Computed values

Task: estimate the r²SCAN result for BaNi2Ge (Pmmn).
Answer: plasma energy (a) 4.1 eV, plasma energy (b) 4.3 eV and plasma energy (c) 1.3 eV

Task: estimate the PBEsol+DMFT result for Y2FeAu (P4/mmm, #123) (+0.75% biaxial strain parallel to (001)).
Answer: largest lasting moment of a d shell in the paramagnet 0.954 μB, largest instantaneous moment of a d shell 1.946 μB and mass enhancement of the quasiparticles 1.782

Q: What does r²SCAN give for V5Sn (Cmmm)?
A: The electrons per atom (filled shells, V 3d) is 4.0, the band centre from the Fermi level (filled shells, V 3d) is -1.61 eV, the electrons per atom (filled shells, Sn 5s) is 1.3, the band centre from the Fermi level (filled shells, Sn 5s) is -8.68 eV, the electrons per atom (filled shells, Sn 5p) is 3.2 and the band centre from the Fermi level (filled shells, Sn 5p) is -3.73 eV.

Task: estimate the r²SCAN result for Ba3Ga4O9 (P-1, #2).
Answer: volume 16.8 Å³/atom

Task: estimate the LDA result for ordered Ga0.25Al0.75As0.25Sb0.75 (R3m, #160) (ε_[1-100] = +3%, uniaxial).
Answer: computed band gap 0.00 eV

Q: What does PBEsol give for Ba2AlSi (Amm2, #38)?
A: The lowest optical phonon at the zone centre (negative if imaginary) is 64.22 cm⁻¹, the electron-phonon coupling constant λ is 0.875 and the electrons' mean free path at 300 K is 1.861 nm.

Task: estimate the r2SCAN+rVV10 result for MnPdTe4 (C2/m, #12).
Answer: quadrupole coupling size (Pd) 18.3 MHz and highest NQR line (Pd) 5.06 MHz

Task: estimate the Stillinger-Weber (force field) result for Cd4SSe2Te (P-4m2) (at 6 GPa).
Answer: lowest optical phonon at the zone centre (negative if imaginary) 63.69 cm⁻¹

Task: estimate the r2SCAN+U result for Na5Np3O12 (P-62m, #189).
Answer: electrons per atom (filled shells, Np 6d) 1.7, band centre from the Fermi level (filled shells, Np 6d) -4.20 eV, electrons per atom (filled shells, Np 5f) 3.6, band centre from the Fermi level (filled shells, Np 5f) -2.41 eV, electrons per atom (filled shells, O 2p) 4.6 and band centre from the Fermi level (filled shells, O 2p) -3.04 eV

Q: What does r²SCAN give for TiTaC (I41md, #109)?
A: The volume is 13.8 Å³/atom.

Task: estimate the r2SCAN+rVV10 result for Na2Al2Se3S (C2).
Answer: energy above hull 6 meV/atom, cohesive energy 3.88 eV/atom and density 3.10 g/cm³

Q: What does r²SCAN give for Ti4CrCo10Ge5 (R-3m, #166)?
A: The mean Bader charge (Ti) is 1.36 e, the mean Bader charge (Cr) is 0.77 e, the mean Bader charge (Co) is -0.45 e and the mean Bader charge (Ge) is -0.34 e.

Q: What does r2SCAN shifted to the HSE06 gap give for OsSbSe (P21/c, #14)?
A: The computed onset above band gap is 0.14 eV, the onset of direct absorption at 10 per μm is 2.09 eV, the direct absorption at 589 nm is 11 per μm and the efficiency of an ideal solar cell 0.5 μm thick by direct absorption is 21.8 %.

Q: What does r²SCAN give for dimagnesium diborate (P-1, #2) (600 K)?
A: The median free path (heat carriers) is 14 nm, the median speed (heat carriers) is 4.5 km/s and the median lifetime (heat carriers) is 2.6 ps.

Q: What does r2SCAN + SOC give for monoclinic trilithium diindium tris(phosphate)?
A: The valence spin splitting is 0.00 meV, the valence spin splitting coefficient α is 0.00 eV Å, the conduction spin splitting is 0.00 meV and the conduction spin splitting coefficient α is 0.00 eV Å.

Task: estimate the r²SCAN result for Ca2RhPt3Si4 (P-4m2, #115).
Answer: resistivity times mean free path along worst axis 98.6 ×10⁻¹⁶ Ω m²

Task: estimate the r2SCAN+rVV10 result for CuAuIn2Te4 (I-42m).
Answer: mean phonon frequency 108 cm-1, Debye temperature of the mean phonon frequency 207 K, widest phonon gap 8 cm-1, zero point energy 20.1 meV/atom and isochoric specific heat at 298 K 0.194 J/(g K)

Task: estimate the MS-B86bl result for ordered In0.75Ga0.25Sb0.5As1.5 (P3m1, #156) (using the In3GaAl2As6 cell parameters).
Answer: density of states within about 0.4 eV of the Fermi level 0.283 states/eV per atom

Task: estimate the r2SCAN+rVV10 shifted to the HSE06 gap result for K4CdP2 (R-3m).
Answer: refractive index at long wavelengths 2.26, electronic permittivity 5.10, refractive index at 589 nm 2.72, birefringence at long wavelengths 0.568, birefringence at 589 nm 0.981 and onset of direct absorption at 1 per μm 2.22 eV

Q: What does r²SCAN give for LiPaNSe (R-3m, #166)?
A: The electron density of states mass is 7.9 m_e, the effective density of conduction states at 300 K is 5.6e+20 per cm³, the distance to the next conduction band of its spin is 0.09 eV, the hole mass is 9.1 m_e, the hole density of states mass is 17 m_e and the effective density of valence states at 300 K is 1.7e+21 per cm³.

Task: estimate the r²SCAN result for MoNi3Pt (P-1, #2).
Answer: net spin moment (with spin-orbit coupling) 0.90 μB per formula unit

Q: What does r²SCAN give for Zr2VZn (P4/mmm, #123)?
A: The resistivity times mean free path along worst axis is 41.7 ×10⁻¹⁶ Ω m².

Q: What does HSE06 give for C on Sb's site in InAl2Sb3 (Cc) (site 4a at 0.13 0.26 0.87)?
A: The transition level above valence band (0/-1) is 0.03 eV and the transition level below conduction band (0/-1) is 1.59 eV.

Task: estimate the HSE06 result for KLuZnTe3 (Cmcm).
Answer: computed least direct gap 2.07 eV

Q: What does r2SCAN+rVV10 give for La4Bi2PN2 (C2/m, #12)?
A: The resistivity times mean free path along worst axis is 263 ×10⁻¹⁶ Ω m².

Q: What does r2SCAN+U give for NiMnAsO6 (P-31c)?
A: The field gradient Vzz (Ni) is 0.13 ×10²¹ V/m², the field gradient's asymmetry (Ni) is 0.00, the quadrupole coupling size (Ni) is 0.493 MHz, the highest NQR line (Ni) is 0.247 MHz, the field gradient Vzz (Mn) is 1.50 ×10²¹ V/m² and the field gradient's asymmetry (Mn) is 0.00.

Task: estimate the r²SCAN result for BaTa2F12 (P1, #1).
Answer: field gradient Vzz (Ba) 4.58 ×10²¹ V/m², field gradient's asymmetry (Ba) 0.18, quadrupole coupling size (Ba) 26.2 MHz and highest NQR line (Ba) 13.2 MHz

Q: What does r²SCAN give for Fe2Si (P4/mmm)?
A: The resistivity times mean free path along worst axis is 19.9 ×10⁻¹⁶ Ω m² and the spin polarisation of current is 9 %.

Q: What does r²SCAN give for CoN (F-43m)?
A: The largest atomic moment is 1.12 μB, the magnetisation is 0.00 T, the size of the spin polarisation at Fermi level is 0.00 % and the lead of parallel spins over the best other order is -37 meV per magnetic atom.

Task: estimate the r2SCAN+rVV10 result for Sr2MgAsP (Cmc21, #36).
Answer: shear modulus 29.0 GPa, Young's modulus 71.8 GPa, Poisson ratio 0.24, density 3.69 g/cm³, hydrostatic bulk modulus 44.9 GPa and universal anisotropy index 0.52

Task: estimate the PBEsol result for a fluorine substitutional on oxygen (FO) (next to 2 Nb) in tetragonal potassium metaniobate (1 in every 24 substituted) (remark: doubtful).
Answer: substitution energy -0.97 eV

Task: estimate the r2SCAN with HSE06 band edges result for a Bi/Ge(111) Schottky contact.
Answer: electron barrier 0.63 eV and hole barrier 0.03 eV